{"formula": "Cs3Ca2At2Cl5", "sg": "I4/mmm", "xc": "DFT (r2SCAN)", "r2SCAN gap without the coupling [eV]": 4.50}
{"formula": "VMo4Ir5", "sg": "P4/mmm", "xc": "DFT (r2SCAN)", "remark": "metallic, and in good metals electrons carry most of the heat", "bulk over shear modulus": 1.82, "longitudinal sound speed [km/s]": 5.95, "transverse sound speed [km/s]": 3.35, "mean sound speed [km/s]": 3.73, "Debye temperature [K]": 455, "minimum lattice thermal conductivity [W/(m K)]": 1.2}